Calculated properties

Q: What does r2SCAN + SOC give for conduction-band electrons in Rb₂SeCl₆ [Fm-3m]?
A: The S (900 K, doping 1e+18 cm⁻³) is -677 uV/K, the S (900 K, doping 1e+19 cm⁻³) is -479 uV/K, the S (900 K, doping 1e+20 cm⁻³) is -283 uV/K and the S (900 K, doping 1e+21 cm⁻³) is -102 uV/K.

Q: What does DFT (PBEsol) give for V5MnSi2 [P-4m2] (+0.75% uniaxial strain along [001])?
A: The volume is 12.2 Å³/atom.

Q: What does r2SCAN meta-GGA give for Zn₂CaSi₂ [I4/mmm]?
A: The interband ε_2 at 0.5 eV is 8.8, the interband ε_2 at 0.75 eV is 6.0, the interband ε_2 at 1 eV is 6.9, the interband ε_2 at 1.25 eV is 9.8, the interband ε_2 at 1.5 eV is 13 and the interband ε_2 at 2 eV is 24.

Q: What does r2SCAN+rVV10 shifted to the HSE06 gap give for Np₂CeNa₃Se₆ [C2/m]?
A: The calculated energy difference ΔE (absorption onset minus band gap) is 0.56 eV, the optical absorption edge at 10 μm⁻¹ (direct transitions only) is 2.35 eV, the direct optical absorption coefficient α at λ = 589 nm is 0.98 per μm and the ideal solar cell efficiency for a 0.5 μm thick absorber with direct absorption only is 15.9 %.

Q: What does HSE06 hybrid DFT give for pyrite-type palladium diselenide (+2% strain applied along the [010] axis)?
A: The calculated energy band gap is 0.00 eV.
Experiment gives unstrained PdSe2 (distorted pyrite-type orthorhombic, Pbca) a band gap of 0.4 eV.

Task: estimate the HSE06 hybrid DFT result for Na2Al2Se3 [C2/m].
Answer: calculated energy band gap 2.61 eV

Task: estimate the HSE06 hybrid DFT result for the point defect Cu_Ti in rhombohedral barium titanate (remark: further charges may be stable).
Answer: FWHM at 300 K of the luminescence from hole capture by a centre of charge -3 0.62 eV

Q: What does r2SCAN meta-GGA give for AlW₂TiC₂(10-11) surface [P6₃/mmc] (Al (out of AlC) termination above W, W, C (out of AlC), Ti, C, AlC and W and, on the other side, W termination above C, Al (out of AlC), W, Ti, W, C (out of AlC) and C)?
A: The mean E_surf is 2.27 J/m2 and the half the trace of the mean surface stress tensor (tensile positive) is 2.7 N/m.

Task: estimate the r2SCAN + SOC result for Li2ScReN4 [I212121].
Answer: valence-band spin splitting 0.00 meV and SOC-induced conduction-band spin splitting 79 meV

Task: estimate the r2SCAN + SOC result for mobile holes (h⁺) in La₂SiO₄CN₂ [P-1].
Answer: S (600 K, doping 1e+18 cm⁻³) 704 uV/K, S (600 K, doping 1e+19 cm⁻³) 505 uV/K, S (600 K, doping 1e+20 cm⁻³) 307 uV/K and S (600 K, doping 1e+21 cm⁻³) 119 uV/K

Q: What does r2SCAN+rVV10 give for SbPO2F6 [P-1]?
A: The Pugh ratio (K/G) is 2.05, the longitudinal wave velocity is 2.68 km s⁻¹, the transverse acoustic velocity is 1.45 km s⁻¹, the v_m is 1.62 km s⁻¹, the Debye temperature is 203 K and the amorphous limit of the lattice thermal conductivity is 0.55 W/(m K).

Task: estimate the r2SCAN meta-GGA result for Zn₃Be₃S₂Se₄ [Cm].
Answer: hole effective mass m_h* harmonically averaged over directions 0.501 mₑ